compound, space group, method, remark, result
Ca₂MnSnCl₈, P2/m, r²SCAN+U+rVV10, -, Neel temperature 1.4 K; mean field temperature 2.0 K; Curie Weiss temperature -1.9 K; magnon bandwidth 0.22 meV
SrCaCrNbO₆, Pc, r²SCAN+U, -, Neel temperature 16 K; mean field temperature 33 K; Curie Weiss temperature -102 K; magnon bandwidth 7.8 meV; fastest magnon speed 4.3 km/s; slowest magnon speed 2.8 km/s
Sc₄ZrGa₅, P4/mmm, DFT (r2SCAN), -, Neel temperature 132 K; mean field temperature 208 K; Curie Weiss temperature 152 K
BaAg(CO3)2, C2/c, DFT (r2SCAN), -, Neel temperature 30 K; mean field temperature 43 K; Curie Weiss temperature -18 K; magnon bandwidth 29 meV; fastest magnon speed 12 km/s; slowest magnon speed 4.0 km/s
CsNiP₃O₉, R3, r²SCAN+U, -, Neel temperature 1.9 K; mean field temperature 2.8 K; Curie Weiss temperature -3.5 K; magnon bandwidth 0.75 meV; fastest magnon speed 0.49 km/s; slowest magnon speed 0.23 km/s
V5Ge2Si, I4/mcm, DFT (r2SCAN), "The state that began with all its spins parallel has lost its moments, and lies 6.4 meV per spin above this order in r2SCAN, which is far less than parallel spins do in the model. So its spins don't follow the model, and none of these values can be relied on", Neel temperature 265 K; mean field temperature 392 K; Curie Weiss temperature -474 K; magnon bandwidth 382 meV; fastest magnon speed 130 km/s
SrGaWO₅, C2/c, r²SCAN+U, -, Neel temperature 25 K; mean field temperature 75 K; Curie Weiss temperature 63 K; magnon bandwidth 78 meV; fastest magnon speed 5.5 km/s; slowest magnon speed 1.5 km/s
TiCo₂Zn, P4/mmm, DFT (r2SCAN), -, Neel temperature 530 K; mean field temperature 719 K; magnon bandwidth 669 meV; fastest magnon speed 150 km/s; slowest magnon speed 98 km/s